## MoGa<sub>2</sub> (P6<sub>2</sub>22, hexagonal)
r²SCAN results
cell volume: 321.8 Å³
number of formula units Z: 6
volume per atom: 17.88 Å³

## Zr<sub>2</sub>Li<sub>3</sub>Ga (Fmmm, orthorhombic)
r²SCAN results
cell volume (Z = 8): 855.5 Å³
volume per atom: 17.82 Å³

## V<sub>6</sub>Cr<sub>5</sub>Al (Immm, orthorhombic)
r²SCAN results
cell volume (24 atoms): 298.9 Å³

## L12 TaRh3 (Pm-3m)
TM results
cell volume: 57.70 Å³
number of formula units Z: 1

## BaCo<sub>2</sub>(PO<sub>4</sub>)<sub>2</sub> (R-3, rhombohedral)
r2SCAN+U results
cell volume (hexagonal axes): 475.8 Å³
number of formula units Z: 3
volume per atom: 12.20 Å³

## HfTiGe2 (Cmmm)
vdW-DF-C09 results
cell volume (8 atoms): 137.9 Å³

## VTaCSe<sub>2</sub> (P3m1, trigonal)
HSE06+D3(BJ) results
cell volume (5 atoms): 74.32 Å³

## β-NaAlO<sub>2</sub>
r2SCAN+rVV10 results
cell volume (Z = 4): 194.6 Å³

## ordered AlAs<sub>0.5</sub>P<sub>0.5</sub> (P4/mmm, tetragonal)
PBEsol results
cell volume: 68.11 Å³
number of atoms in the cell: 4

## Ga4Al2N3As3 (P3m1)
r²SCAN results
cell volume: 196.4 Å³
number of formula units Z: 1

## LaMgZnIn (F-43m, cubic)
r²SCAN results
cell volume: 392.5 Å³
number of formula units Z: 4

## ScOBr (Pmmn, orthorhombic)
r2SCAN+rVV10 results
cell volume: 120.8 Å³
number of atoms in the cell: 6
volume per atom: 20.14 Å³